Simulation summary

Task: estimate the r2SCAN result for NbNiAs in P-62m.
Answer: formation energy per atom -0.53 eV/atom

Task: estimate the r2SCAN+rVV10 result for triclinic C₁₃H₁₄N₄O₃S in P1̄, triclinic.
Answer: computed VBM–CBM gap 3.28 eV

Task: estimate the r2SCAN result for monoclinic Ca₃Si₄P₆ in P2₁/m, monoclinic.
Answer: dE_g/dP -33.0 meV/GPa, computed ∂Eg/∂(ln V) 1.93 eV, computed logarithmic volume derivative of the minimum direct bandgap 1.82 eV and inverse volume compressibility 58.3 GPa

Task: estimate the r2SCAN with HSE06 band edges result for Al_Zn in cubic ordered Cd₀.₂₅Zn₀.₇₅Se in P4̄3m, cubic (in the growth that favours it most).
Answer: formation energy at the VBM for charge state +1 -1.41 eV and formation energy at the VBM for charge state 0 0.67 eV

Q: What does HSE06+SOC give for AgRhS2 in R-3m?
A: The undoped Seebeck coefficient at 900 K in the density-of-states scattering model is -903 μV/K.

Task: estimate the SevenNet-l3i5 (machine-learned potential) result for tetragonal Ta₃W₂Mo intermetallic in P4/mmm, tetragonal (remark: without LO-TO splitting).
Answer: ω_max(Γ) 185 cm^-1

Task: estimate the r2SCAN+U result for monoclinic iron chromium oxide (Fe₂Cr₃O₁₂) in P2₁/c, monoclinic.
Answer: electron effective mass for density of states calculations 12 m0, conduction-band effective DOS at 300 K 1.1e+21 per cm³, separation between the lowest conduction band and the next one of the same spin 0.00 eV, mh* 33 m0, valence-band density-of-states effective mass 15 m0 and Nv at 300 K 1.4e+21 per cm³

Task: estimate the r2SCAN result for orthorhombic strontium lead oxide (Sr₃PbO₄) in Pmn2₁, orthorhombic.
Answer: surface oxygen vacancy formation energy 4.80 eV

Task: estimate the r2SCAN+rVV10 result for rhombohedral Sb₄Te₃ in R3̄m, rhombohedral.
Answer: Q_LSP (−ε′/ε″) at 633 nm 0.13, solar-weighted absorptance of an optically thick sample 32 %, VLT (10 nm film) 8 %, hyperbolic spectral bandwidth Δ(ħω) 0.00 eV and absorptive part ε2 of the interband dielectric function averaged from 800 to 2500 nm 42

Task: estimate the MACE-MPA-0 (machine-learned potential) result for Sr3NbSn2O9 in P-3m1.
Answer: softest optical mode frequency at q = 0 (negative if unstable) -127.0 cm^-1

Task: estimate the LDA+U result for trigonal lithium titanium nitride (Li₂TiN₂) in P3̄m1, trigonal (-1.2% uniaxial strain along [1-100]).
Answer: computed VBM–CBM gap 1.22 eV

Q: What does r2SCAN give for U2As in P21/m?
A: The density of states at the Fermi energy is 1.04 per eV per atom.